{"compound": "monoclinic Pd5Sb2Te2", "space_group": "C2/m, no. 12", "method": "r2SCAN", "states at the Fermi level per eV per atom of its element (Pd 4d)": 0.28, "states at the Fermi level per eV per atom of its element (Sb 5s)": 0.057, "states at the Fermi level per eV per atom of its element (Sb 5p)": 0.47, "states at the Fermi level per eV per atom of its element (Te 5s)": 0.034, "states at the Fermi level per eV per atom of its element (Te 5p)": 0.46}
{"compound": "orthorhombic YFe2GaC", "space_group": "Cmcm, no. 63", "method": "r2SCAN", "states at the Fermi level per eV per atom of its element (Y 4d)": 0.31, "states at the Fermi level per eV per atom of its element (Fe 3d)": 0.60, "states at the Fermi level per eV per atom of its element (Ga 4s)": 0.018, "states at the Fermi level per eV per atom of its element (Ga 4p)": 0.28, "states at the Fermi level per eV per atom of its element (C 2p)": 0.19}
{"compound": "monoclinic TaNiTe2", "space_group": "P21/c, no. 14", "method": "r2SCAN+rVV10", "states at the Fermi level per eV per atom of its element (Ni 3d)": 0.36, "states at the Fermi level per eV per atom of its element (Ta 5d)": 0.82, "states at the Fermi level per eV per atom of its element (Te 5s)": 0.007, "states at the Fermi level per eV per atom of its element (Te 5p)": 0.16}
{"compound": "orthorhombic Zr3Ni2Zn9", "space_group": "Immm, no. 71", "method": "r2SCAN", "states at the Fermi level per eV per atom of its element (Zr 4d)": 1.24, "states at the Fermi level per eV per atom of its element (Ni 3d)": 0.55, "states at the Fermi level per eV per atom of its element (Zn 3d)": 0.014}
{"compound": "orthorhombic Zr3Ir2PdIn2Al", "space_group": "Amm2, no. 38", "method": "r2SCAN", "states at the Fermi level per eV per atom of its element (Zr 4d)": 0.34, "states at the Fermi level per eV per atom of its element (Ir 5d)": 0.40, "states at the Fermi level per eV per atom of its element (Pd 4d)": 0.099, "states at the Fermi level per eV per atom of its element (In 5s)": 0.014, "states at the Fermi level per eV per atom of its element (In 5p)": 0.26, "states at the Fermi level per eV per atom of its element (Al 3p)": 0.19}
{"compound": "Sc5MgRh6", "space_group": "Immm", "method": "r2SCAN", "states at the Fermi level per eV per atom of its element (Sc 3d)": 0.27, "states at the Fermi level per eV per atom of its element (Rh 4d)": 0.11}
{"compound": "orthorhombic Pd4BiAs3", "space_group": "Imm2, no. 44", "method": "r2SCAN", "states at the Fermi level per eV per atom of its element (Pd 4d)": 0.29, "states at the Fermi level per eV per atom of its element (Bi 6s)": 0.029, "states at the Fermi level per eV per atom of its element (Bi 6p)": 0.32, "states at the Fermi level per eV per atom of its element (As 4s)": 0.075, "states at the Fermi level per eV per atom of its element (As 4p)": 0.48}
{"compound": "monoclinic ordered Sc3SiTe1.5Se0.5", "space_group": "C2/m, no. 12", "method": "r2SCAN", "states at the Fermi level per eV per atom of its element (Sc 3d)": 0.70, "states at the Fermi level per eV per atom of its element (Si 3p)": 0.072, "states at the Fermi level per eV per atom of its element (Te 5s)": 0.002, "states at the Fermi level per eV per atom of its element (Te 5p)": 0.068, "states at the Fermi level per eV per atom of its element (Se 4p)": 0.042}
{"compound": "tetragonal CaHfRh2", "space_group": "P4/mmm, no. 123", "method": "r2SCAN", "states at the Fermi level per eV per atom of its element (Ca 3d)": 0.18, "states at the Fermi level per eV per atom of its element (Hf 5d)": 0.28, "states at the Fermi level per eV per atom of its element (Rh 4d)": 0.29}
{"compound": "tetragonal Sc5CuAl4", "space_group": "P4/mmm, no. 123", "method": "r2SCAN", "states at the Fermi level per eV per atom of its element (Sc 3d)": 0.77, "states at the Fermi level per eV per atom of its element (Cu 3d)": 0.13, "states at the Fermi level per eV per atom of its element (Al 3p)": 0.18}
{"compound": "tetragonal Y5AgTe4", "space_group": "I4/m, no. 87", "method": "r2SCAN+rVV10", "states at the Fermi level per eV per atom of its element (Ag 4d)": 0.038, "states at the Fermi level per eV per atom of its element (Y 4d)": 0.49, "states at the Fermi level per eV per atom of its element (Te 5s)": 0.005, "states at the Fermi level per eV per atom of its element (Te 5p)": 0.051}
{"compound": "cubic NdFe4P12", "space_group": "Im-3, no. 204", "method": "r2SCAN", "states at the Fermi level per eV per atom of its element (Nd 5d)": 0.063, "states at the Fermi level per eV per atom of its element (Fe 3d)": 0.72, "states at the Fermi level per eV per atom of its element (P 3p)": 0.24}
{"compound": "orthorhombic Y3SiSe2", "space_group": "Immm, no. 71", "method": "r2SCAN", "states at the Fermi level per eV per atom of its element (Y 4d)": 0.45, "states at the Fermi level per eV per atom of its element (Si 3p)": 0.11, "states at the Fermi level per eV per atom of its element (Se 4p)": 0.057}
{"compound": "monoclinic Pt5RhSe12", "space_group": "C2/m, no. 12", "method": "r2SCAN+rVV10", "states at the Fermi level per eV per atom of its element (Pt 5d)": 0.080, "states at the Fermi level per eV per atom of its element (Rh 4d)": 0.26, "states at the Fermi level per eV per atom of its element (Se 4p)": 0.24}
{"compound": "monoclinic Li2UHf2Se6", "space_group": "C2/m, no. 12", "method": "r2SCAN", "states at the Fermi level per eV per atom of its element (U 6d)": 0.58, "states at the Fermi level per eV per atom of its element (U 5f)": 0.30, "states at the Fermi level per eV per atom of its element (Hf 5d)": 0.87, "states at the Fermi level per eV per atom of its element (Se 4p)": 0.076}
{"compound": "tetragonal ordered Hf0.5Ti0.5Pd2Zn", "space_group": "P4/mmm, no. 123", "method": "r2SCAN", "states at the Fermi level per eV per atom of its element (Hf 5d)": 0.81, "states at the Fermi level per eV per atom of its element (Ti 3d)": 1.59, "states at the Fermi level per eV per atom of its element (Pd 4d)": 0.26, "states at the Fermi level per eV per atom of its element (Zn 3d)": 0.007}
{"compound": "SrMg9Ga3", "space_group": "C2/m", "method": "r2SCAN", "states at the Fermi level per eV per atom of its element (Sr 4d)": 0.74, "states at the Fermi level per eV per atom of its element (Ga 4s)": 0.072, "states at the Fermi level per eV per atom of its element (Ga 4p)": 0.38}
{"compound": "rhombohedral Ba2Ag6ZnSn", "space_group": "R-3m, no. 166", "method": "r2SCAN", "states at the Fermi level per eV per atom of its element (Ba 5d)": 0.57, "states at the Fermi level per eV per atom of its element (Ag 4d)": 0.030, "states at the Fermi level per eV per atom of its element (Zn 3d)": 0.005, "states at the Fermi level per eV per atom of its element (Sn 5s)": 0.041, "states at the Fermi level per eV per atom of its element (Sn 5p)": 0.38}
{"compound": "monoclinic La8Ru2Ir3", "space_group": "C2/m, no. 12", "method": "r2SCAN", "states at the Fermi level per eV per atom of its element (La 5d)": 0.52, "states at the Fermi level per eV per atom of its element (La 4f)": 0.044, "states at the Fermi level per eV per atom of its element (Ru 4d)": 0.23, "states at the Fermi level per eV per atom of its element (Ir 5d)": 0.10}
{"compound": "orthorhombic La2AuZn", "space_group": "Pmma, no. 51", "method": "r2SCAN", "states at the Fermi level per eV per atom of its element (La 5d)": 1.11, "states at the Fermi level per eV per atom of its element (La 4f)": 0.12, "states at the Fermi level per eV per atom of its element (Au 5d)": 0.090, "states at the Fermi level per eV per atom of its element (Zn 3d)": 0.016}
{"compound": "monoclinic Au4Sn2Bi3", "space_group": "C2/m, no. 12", "method": "r2SCAN+rVV10", "states at the Fermi level per eV per atom of its element (Au 5d)": 0.097, "states at the Fermi level per eV per atom of its element (Sn 5s)": 0.075, "states at the Fermi level per eV per atom of its element (Sn 5p)": 0.47, "states at the Fermi level per eV per atom of its element (Bi 6s)": 0.024, "states at the Fermi level per eV per atom of its element (Bi 6p)": 0.65}
{"compound": "tetragonal MoMnNi6", "space_group": "P4/mmm, no. 123", "method": "r2SCAN", "states at the Fermi level per eV per atom of its element (Mo 4d)": 0.91, "states at the Fermi level per eV per atom of its element (Mn 3d)": 0.052, "states at the Fermi level per eV per atom of its element (Ni 3d)": 0.27}
{"compound": "orthorhombic SrPd2In2", "space_group": "Pnma, no. 62", "method": "r2SCAN", "states at the Fermi level per eV per atom of its element (Sr 4d)": 0.39, "states at the Fermi level per eV per atom of its element (Pd 4d)": 0.20, "states at the Fermi level per eV per atom of its element (In 5s)": 0.072, "states at the Fermi level per eV per atom of its element (In 5p)": 0.61}
{"compound": "monoclinic Ca2Zn2Ga3", "space_group": "C2/m, no. 12", "method": "r2SCAN", "states at the Fermi level per eV per atom of its element (Ca 3d)": 0.49, "states at the Fermi level per eV per atom of its element (Zn 3d)": 0.012, "states at the Fermi level per eV per atom of its element (Ga 4s)": 0.050, "states at the Fermi level per eV per atom of its element (Ga 4p)": 0.42}
{"compound": "orthorhombic Sr3Pd2Au2Ge4", "space_group": "Immm, no. 71", "method": "r2SCAN", "states at the Fermi level per eV per atom of its element (Sr 4d)": 0.50, "states at the Fermi level per eV per atom of its element (Pd 4d)": 0.37, "states at the Fermi level per eV per atom of its element (Au 5d)": 0.088, "states at the Fermi level per eV per atom of its element (Ge 4s)": 0.041, "states at the Fermi level per eV per atom of its element (Ge 4p)": 0.60}
{"compound": "tetragonal Y2GaAlC", "space_group": "P4/mmm, no. 123", "method": "r2SCAN", "states at the Fermi level per eV per atom of its element (Y 4d)": 0.27, "states at the Fermi level per eV per atom of its element (Ga 4s)": 0.015, "states at the Fermi level per eV per atom of its element (Ga 4p)": 0.22, "states at the Fermi level per eV per atom of its element (Al 3p)": 0.14, "states at the Fermi level per eV per atom of its element (C 2p)": 0.078}
{"compound": "orthorhombic Pd5PtGa2", "space_group": "Pbam, no. 55", "method": "r2SCAN", "states at the Fermi level per eV per atom of its element (Pd 4d)": 0.87, "states at the Fermi level per eV per atom of its element (Pt 5d)": 1.04, "states at the Fermi level per eV per atom of its element (Ga 4s)": 0.22, "states at the Fermi level per eV per atom of its element (Ga 4p)": 0.15}
{"compound": "Ca2BiSb", "space_group": "R3m", "method": "r2SCAN+rVV10", "states at the Fermi level per eV per atom of its element (Ca 3d)": 0.049, "states at the Fermi level per eV per atom of its element (Bi 6s)": 0.004, "states at the Fermi level per eV per atom of its element (Bi 6p)": 0.16, "states at the Fermi level per eV per atom of its element (Sb 5s)": 0.010, "states at the Fermi level per eV per atom of its element (Sb 5p)": 0.081}
{"compound": "NiRuAl2", "space_group": "Fm-3m", "method": "r2SCAN", "states at the Fermi level per eV per atom of its element (Ni 3d)": 0.52, "states at the Fermi level per eV per atom of its element (Ru 4d)": 0.65, "states at the Fermi level per eV per atom of its element (Al 3p)": 0.15}
{"compound": "hexagonal SmNiZn", "space_group": "P-62m, no. 189", "method": "r2SCAN", "states at the Fermi level per eV per atom of its element (Sm 5d)": 0.89, "states at the Fermi level per eV per atom of its element (Ni 3d)": 0.44, "states at the Fermi level per eV per atom of its element (Zn 3d)": 0.009}
{"compound": "monoclinic Ba3Au2Si4", "space_group": "C2/m, no. 12", "method": "r2SCAN", "states at the Fermi level per eV per atom of its element (Ba 5d)": 0.75, "states at the Fermi level per eV per atom of its element (Au 5d)": 0.15, "states at the Fermi level per eV per atom of its element (Si 3p)": 0.62}
{"compound": "orthorhombic Mg2Zn3Ga3", "space_group": "Pmmm, no. 47", "method": "r2SCAN", "states at the Fermi level per eV per atom of its element (Zn 3d)": 0.010, "states at the Fermi level per eV per atom of its element (Ga 4s)": 0.083, "states at the Fermi level per eV per atom of its element (Ga 4p)": 0.38}